Computed values

rock-salt thulium phosphide, conduction-band electrons | DFT-HSE06 | Seebeck coefficient at 900 K and a carrier concentration of 1e+18 cm⁻³ -15 uV/K | Seebeck coefficient at 900 K and a carrier concentration of 1e+19 cm⁻³ -15 uV/K | Seebeck coefficient at 900 K and a carrier concentration of 1e+20 cm⁻³ -20 uV/K | Seebeck coefficient at 900 K and a carrier concentration of 1e+21 cm⁻³ -42 uV/K
CaSnV2O8 (space group C2/m, monoclinic), valence-band holes | r2SCAN+SOC | Seebeck coefficient at 900 K and a carrier concentration of 1e+18 cm⁻³ 776 uV/K | Seebeck coefficient at 900 K and a carrier concentration of 1e+19 cm⁻³ 578 uV/K | Seebeck coefficient at 900 K and a carrier concentration of 1e+20 cm⁻³ 381 uV/K | Seebeck coefficient at 900 K and a carrier concentration of 1e+21 cm⁻³ 193 uV/K
BaZnPF (space group P4/nmm, tetragonal), conduction-band electrons | HSE06+SOC | Seebeck coefficient at 900 K and a carrier concentration of 1e+18 cm⁻³ -511 uV/K | Seebeck coefficient at 900 K and a carrier concentration of 1e+19 cm⁻³ -316 uV/K | Seebeck coefficient at 900 K and a carrier concentration of 1e+20 cm⁻³ -130 uV/K
Bi2Ge3Te6 (space group R3m, rhombohedral), conduction-band electrons | HSE06+SOC | Seebeck coefficient at 900 K and a carrier concentration of 1e+18 cm⁻³ -20 uV/K | Seebeck coefficient at 900 K and a carrier concentration of 1e+20 cm⁻³ -41 uV/K | Seebeck coefficient at 900 K and a carrier concentration of 1e+21 cm⁻³ -68 uV/K
B20 RuGe, valence-band holes | HSE06+SOC | Seebeck coefficient at 900 K and a carrier concentration of 1e+18 cm⁻³ 48 uV/K | Seebeck coefficient at 900 K and a carrier concentration of 1e+19 cm⁻³ 77 uV/K | Seebeck coefficient at 900 K and a carrier concentration of 1e+20 cm⁻³ 251 uV/K | Seebeck coefficient at 900 K and a carrier concentration of 1e+21 cm⁻³ 184 uV/K
HfZrON2 (space group I4mm), electrons | HSE06+SOC | Seebeck coefficient at 900 K and a carrier concentration of 1e+18 cm⁻³ -599 uV/K | Seebeck coefficient at 900 K and a carrier concentration of 1e+19 cm⁻³ -401 uV/K | Seebeck coefficient at 900 K and a carrier concentration of 1e+20 cm⁻³ -204 uV/K | Seebeck coefficient at 900 K and a carrier concentration of 1e+21 cm⁻³ -42 uV/K
Ca4LaO(BO3)3 (space group Cm), electrons | HSE06+SOC | Seebeck coefficient at 900 K and a carrier concentration of 1e+18 cm⁻³ -651 uV/K | Seebeck coefficient at 900 K and a carrier concentration of 1e+19 cm⁻³ -453 uV/K | Seebeck coefficient at 900 K and a carrier concentration of 1e+20 cm⁻³ -263 uV/K | Seebeck coefficient at 900 K and a carrier concentration of 1e+21 cm⁻³ -96 uV/K
TaSiAs (space group P4/nmm, tetragonal), valence-band holes | HSE06+SOC | Seebeck coefficient at 900 K and a carrier concentration of 1e+18 cm⁻³ 0 uV/K | Seebeck coefficient at 900 K and a carrier concentration of 1e+19 cm⁻³ 0 uV/K | Seebeck coefficient at 900 K and a carrier concentration of 1e+20 cm⁻³ 1 uV/K | Seebeck coefficient at 900 K and a carrier concentration of 1e+21 cm⁻³ 12 uV/K
K2Cd2O3 (space group P21/c, monoclinic), valence-band holes | r2SCAN+SOC (remark: The undoped crystal's own electrons and holes change the coefficient by 10 μV/K or more up to 10¹⁸ per cm³ at 900 K, and the second set's often at heavier doping and lower temperature too. Those values hang on the gap, and on giving electrons and holes the same relaxation time. r2SCAN usually makes a gap too narrow. HSE06 gives these bands a gap of 1.93 eV) | Seebeck coefficient at 900 K and a carrier concentration of 1e+18 cm⁻³ 442 uV/K | Seebeck coefficient at 900 K and a carrier concentration of 1e+19 cm⁻³ 592 uV/K | Seebeck coefficient at 900 K and a carrier concentration of 1e+20 cm⁻³ 399 uV/K | Seebeck coefficient at 900 K and a carrier concentration of 1e+21 cm⁻³ 210 uV/K
Ba3In2(PO4)4 (space group P21/c), electrons | r2SCAN+SOC | Seebeck coefficient at 900 K and a carrier concentration of 1e+18 cm⁻³ -554 uV/K | Seebeck coefficient at 900 K and a carrier concentration of 1e+19 cm⁻³ -357 uV/K | Seebeck coefficient at 900 K and a carrier concentration of 1e+20 cm⁻³ -173 uV/K
CuTaO3 (space group R-3), electrons | r2SCAN+SOC (remark: The undoped crystal's own electrons and holes change the coefficient by 10 μV/K or more up to 10¹⁸ per cm³ at 900 K, and the second set's often at heavier doping and lower temperature too. Those values hang on the gap, and on giving electrons and holes the same relaxation time. r2SCAN usually makes a gap too narrow. HSE06 gives these bands a gap of 2.93 eV) | Seebeck coefficient at 900 K and a carrier concentration of 1e+18 cm⁻³ -831 uV/K | Seebeck coefficient at 900 K and a carrier concentration of 1e+19 cm⁻³ -645 uV/K | Seebeck coefficient at 900 K and a carrier concentration of 1e+20 cm⁻³ -446 uV/K | Seebeck coefficient at 900 K and a carrier concentration of 1e+21 cm⁻³ -247 uV/K
Pr2O2Se (praseodymium oxyselenide) (space group P-3m1, trigonal), valence-band holes | r2SCAN+SOC | Seebeck coefficient at 900 K and a carrier concentration of 1e+18 cm⁻³ 658 uV/K | Seebeck coefficient at 900 K and a carrier concentration of 1e+19 cm⁻³ 460 uV/K | Seebeck coefficient at 900 K and a carrier concentration of 1e+20 cm⁻³ 268 uV/K | Seebeck coefficient at 900 K and a carrier concentration of 1e+21 cm⁻³ 114 uV/K
ZnGa2Te3Se (space group P1, triclinic), conduction-band electrons | r2SCAN+SOC | Seebeck coefficient at 900 K and a carrier concentration of 1e+18 cm⁻³ -530 uV/K | Seebeck coefficient at 900 K and a carrier concentration of 1e+19 cm⁻³ -341 uV/K | Seebeck coefficient at 900 K and a carrier concentration of 1e+20 cm⁻³ -196 uV/K | Seebeck coefficient at 900 K and a carrier concentration of 1e+21 cm⁻³ -100 uV/K
BaGa2B2O7 (space group Cmcm, orthorhombic), conduction-band electrons | r2SCAN+SOC | Seebeck coefficient at 900 K and a carrier concentration of 1e+18 cm⁻³ -532 uV/K | Seebeck coefficient at 900 K and a carrier concentration of 1e+19 cm⁻³ -336 uV/K | Seebeck coefficient at 900 K and a carrier concentration of 1e+20 cm⁻³ -155 uV/K
Sb2O5 (antimony(V) oxide) (space group C2/c, monoclinic), valence-band holes | r2SCAN+SOC (remark: The undoped crystal's own electrons and holes change the coefficient by 10 μV/K or more up to 10¹⁸ per cm³ at 900 K, and the second set's often at heavier doping and lower temperature too. Those values hang on the gap, and on giving electrons and holes the same relaxation time. r2SCAN usually makes a gap too narrow. HSE06 gives these bands a gap of 2.34 eV) | Seebeck coefficient at 900 K and a carrier concentration of 1e+18 cm⁻³ 796 uV/K | Seebeck coefficient at 900 K and a carrier concentration of 1e+19 cm⁻³ 691 uV/K | Seebeck coefficient at 900 K and a carrier concentration of 1e+20 cm⁻³ 494 uV/K | Seebeck coefficient at 900 K and a carrier concentration of 1e+21 cm⁻³ 298 uV/K
Ba2WO3F4 (space group Cc, monoclinic), conduction-band electrons | r2SCAN+SOC | Seebeck coefficient at 900 K and a carrier concentration of 1e+18 cm⁻³ -773 uV/K | Seebeck coefficient at 900 K and a carrier concentration of 1e+19 cm⁻³ -575 uV/K | Seebeck coefficient at 900 K and a carrier concentration of 1e+20 cm⁻³ -376 uV/K | Seebeck coefficient at 900 K and a carrier concentration of 1e+21 cm⁻³ -172 uV/K
B6P (boron subphosphide) (space group R-3m, rhombohedral), conduction-band electrons | HSE06+SOC | Seebeck coefficient at 900 K and a carrier concentration of 1e+18 cm⁻³ -632 uV/K | Seebeck coefficient at 900 K and a carrier concentration of 1e+19 cm⁻³ -434 uV/K | Seebeck coefficient at 900 K and a carrier concentration of 1e+20 cm⁻³ -242 uV/K | Seebeck coefficient at 900 K and a carrier concentration of 1e+21 cm⁻³ -94 uV/K
CuAu-type copper indium sulfide, valence-band holes | r2SCAN+SOC (remark: The undoped crystal's own electrons and holes change the coefficient by 10 μV/K or more up to 10¹⁹ per cm³ at 600 K and up to 10²⁰ at 900 K, and the second set's often at heavier doping and lower temperature too. Those values, of which some even have their sign reversed, hang on the gap, and on giving electrons and holes the same relaxation time. r2SCAN usually makes a gap too narrow. HSE06 gives these bands a gap of 1.12 eV) | Seebeck coefficient at 900 K and a carrier concentration of 1e+18 cm⁻³ -110 uV/K | Seebeck coefficient at 900 K and a carrier concentration of 1e+19 cm⁻³ 22 uV/K | Seebeck coefficient at 900 K and a carrier concentration of 1e+20 cm⁻³ 340 uV/K | Seebeck coefficient at 900 K and a carrier concentration of 1e+21 cm⁻³ 182 uV/K
MgCuP (space group Pnma), holes | r2SCAN+SOC (remark: The undoped crystal's own electrons and holes change the coefficient by 10 μV/K or more up to 10¹⁸ per cm³ at 300 K, up to 10¹⁹ at 600 K and up to 10²⁰ at 900 K, and the second set's often at heavier doping and lower temperature too. Those values, of which some even have their sign reversed, hang on the gap, and on giving electrons and holes the same relaxation time. r2SCAN usually makes a gap too narrow. HSE06 gives these bands a gap of 0.50 eV) | Seebeck coefficient at 900 K and a carrier concentration of 1e+18 cm⁻³ -5 uV/K | Seebeck coefficient at 900 K and a carrier concentration of 1e+19 cm⁻³ 48 uV/K | Seebeck coefficient at 900 K and a carrier concentration of 1e+20 cm⁻³ 200 uV/K | Seebeck coefficient at 900 K and a carrier concentration of 1e+21 cm⁻³ 88 uV/K
Mg2Mo3O8 (space group P63mc, hexagonal), conduction-band electrons | r2SCAN+U+SOC (remark: The electrons are so heavy that they may hop rather than move in bands, which the calculation assumes) | Seebeck coefficient at 900 K and a carrier concentration of 1e+18 cm⁻³ -847 uV/K | Seebeck coefficient at 900 K and a carrier concentration of 1e+19 cm⁻³ -648 uV/K | Seebeck coefficient at 900 K and a carrier concentration of 1e+20 cm⁻³ -450 uV/K | Seebeck coefficient at 900 K and a carrier concentration of 1e+21 cm⁻³ -249 uV/K
YbZn2Sb2 (space group P-3m1, trigonal), conduction-band electrons | r2SCAN+SOC (remark: The undoped crystal's own electrons and holes change the coefficient by 10 μV/K or more up to 10²⁰ per cm³ at 300 K, up to 10²¹ at 600 K and up to 10²¹ at 900 K, and the second set's often at heavier doping and lower temperature too. Those values hang on the overlap, and on giving electrons and holes the same relaxation time. r2SCAN can close a real gap) | Seebeck coefficient at 900 K and a carrier concentration of 1e+18 cm⁻³ -70 uV/K | Seebeck coefficient at 900 K and a carrier concentration of 1e+19 cm⁻³ -70 uV/K | Seebeck coefficient at 900 K and a carrier concentration of 1e+20 cm⁻³ -70 uV/K | Seebeck coefficient at 900 K and a carrier concentration of 1e+21 cm⁻³ -62 uV/K
CaTaO2N (calcium tantalum oxynitride) (space group Pmc21, orthorhombic), conduction-band electrons | HSE06+SOC | Seebeck coefficient at 900 K and a carrier concentration of 1e+18 cm⁻³ -689 uV/K | Seebeck coefficient at 900 K and a carrier concentration of 1e+19 cm⁻³ -492 uV/K | Seebeck coefficient at 900 K and a carrier concentration of 1e+20 cm⁻³ -306 uV/K | Seebeck coefficient at 900 K and a carrier concentration of 1e+21 cm⁻³ -155 uV/K
YPSe2S2 (space group P-1, triclinic), conduction-band electrons | HSE06+SOC | Seebeck coefficient at 900 K and a carrier concentration of 1e+18 cm⁻³ -686 uV/K | Seebeck coefficient at 900 K and a carrier concentration of 1e+19 cm⁻³ -488 uV/K | Seebeck coefficient at 900 K and a carrier concentration of 1e+20 cm⁻³ -292 uV/K | Seebeck coefficient at 900 K and a carrier concentration of 1e+21 cm⁻³ -115 uV/K
Cu2GaAlSe2S2 (space group C2, monoclinic), conduction-band electrons | r2SCAN+SOC | Seebeck coefficient at 900 K and a carrier concentration of 1e+18 cm⁻³ -434 uV/K | Seebeck coefficient at 900 K and a carrier concentration of 1e+19 cm⁻³ -245 uV/K | Seebeck coefficient at 900 K and a carrier concentration of 1e+20 cm⁻³ -115 uV/K